{"formula": "InAl3N2P2", "sg": "P3m1", "xc": "r²SCAN", "energy of formation [eV per atom]": -0.55}
{"formula": "β-Y2Si2O7", "xc": "DD-r2SCANH with spin-orbit coupling", "excess of the least direct gap over the band gap by DD-r2SCANH [eV]": 0.00}
{"formula": "Sr3YCrO6", "sg": "R-3c", "xc": "HSE", "sizes of the largest moments within atomic spheres (Cr) [μB]": 2.46}
{"formula": "Mg2ScO2(BO3)", "sg": "Pbam", "xc": "r²SCAN", "electrons per atom (filled shells, Sc 3d)": 1.2, "band centre from the valence band top (filled shells, Sc 3d) [eV]": -2.24, "electrons per atom (filled shells, B 2p)": 1.0, "band centre from the valence band top (filled shells, B 2p) [eV]": -4.30, "electrons per atom (filled shells, O 2p)": 5.2, "band centre from the valence band top (filled shells, O 2p) [eV]": -2.11}
{"formula": "RbUI6", "sg": "C2/m", "xc": "r2SCAN+rVV10", "calculated band gap [eV]": 0.91}
{"formula": "TaVPd", "sg": "P4mm", "case": "at 4.5 gigapascals", "xc": "r²SCAN", "density of states within about 0.2 eV of the Fermi level [states/eV per atom]": 0.850}
{"formula": "ZrTiSe4", "sg": "P2/m", "case": "-3% biaxial strain in the (001) plane", "xc": "r2SCAN+D3(BJ)", "lattice constant a [Å]": 5.906, "lattice constant b [Å]": 3.559, "lattice constant c [Å]": 6.424, "density [g/cm³]": 5.596, "mean distance to the nearest neighbour [Å]": 2.575, "shortest distance from Zr to its first shell of neighbours [Å]": 2.649}
{"formula": "FeAs4", "sg": "C2/m", "case": "(001) surface, 9.3 Å film", "xc": "rev-vdW-DF2", "density of states within about 0.2 eV of the Fermi level [states/eV per atom]": 0.562}
{"formula": "MgFeIrO6", "sg": "P-31c", "xc": "r2SCAN+U", "calculated band gap with spin-orbit coupling [eV]": 0.00}
{"formula": "inverse perovskite Ca3SnO(110)", "case": "a half layer of Ca termination above CaSnO", "xc": "r²SCAN", "remark": "The ionisation energy lies outside the usual range, so it may be wrong", "surface energy [J/m²]": 0.94}
{"formula": "HgCd2S2Se", "sg": "R3m", "xc": "PET-OMAD-S (machine-learned potential)", "lowest optical phonon at the zone centre (negative if imaginary) [cm⁻¹]": 26.04}
{"formula": "Au(111) grown on Mg3P2O8(011)", "xc": "r2SCAN+rVV10", "shortest distance across [Å]": 2.29, "interface dipole [eV]": -0.257}
{"formula": "MnF3", "sg": "C2/c", "case": "temp. 300 K", "xc": "r2SCAN+U", "median free path (heat carriers) [nm]": 9.3, "median speed (heat carriers) [km/s]": 2.5, "median lifetime (heat carriers) [ps]": 3.4}
{"formula": "LaAlWO6", "sg": "P312", "xc": "r2SCAN+SOC", "r2SCAN gap with the coupling [eV]": 3.47}
{"formula": "Mg3(BO3)(OH)2F", "sg": "Pm", "xc": "HSE", "calculated band gap [eV]": 5.84}
{"formula": "K2Cu3AlTe4", "sg": "C222", "case": "point defect H_i", "xc": "the study of a defect (r2SCAN, against HSE06's band edges)", "defect's formation energy in mid-gap, under the growth that favours it [eV]": 1.52}
{"formula": "Cu2O", "sg": "Cmcm", "xc": "r²SCAN", "highest polar longitudinal frequency [cm-1]": 697}
{"formula": "LiSrP", "sg": "P-6m2", "case": "+2.4% biaxial strain in the (11-20) plane", "xc": "sX-LDA", "calculated smallest direct gap [eV]": 1.313, "energy relative to the unstrained cell [meV/atom]": 8.547, "mean in-plane stress, positive in tension [GPa]": 2.574}
{"formula": "Ba2PdAgAl6", "sg": "R-3m", "xc": "r²SCAN", "calculated band gap [eV]": 0.00}
{"formula": "Na2TlSbBr6", "sg": "R3", "xc": "r2SCAN shifted to the HSE06 gap+SOC", "refractive index at 589 nm (across c)": 2.25, "refractive index at 589 nm (along c)": 2.24}
{"formula": "Ba2UCmO6", "sg": "Fm-3m", "xc": "HSE", "calculated least direct gap [eV]": 3.89}
{"formula": "La5IrAu2", "sg": "Pbam", "xc": "r²SCAN", "nearest neighbours (La–Ir) [Å]": 2.85, "nearest neighbours (La–Au) [Å]": 3.11}
{"formula": "Eu2UF8", "sg": "I4/mmm", "xc": "HSE", "calculated band gap [eV]": 0.12}
{"formula": "hexagonal NbN(10-11)/BaMoO4(101) interface", "xc": "r2SCAN+rVV10 with HSE06 band edges", "remark": "this method failed a lab check: a barrier's change between two metals on one substrate", "electron barrier [eV]": 0.28, "hole barrier [eV]": 5.25}